Within r²SCAN+rVV10, Ag5Te2Se (C2/c) is found to have a theoretical band gap with SOC of 0.00 eV.